First-principles data

Calculations on Hf3N4 in Pbam with r²SCAN yield a unit cell volume of 165.9 Å³ and a number of formula units Z of 2.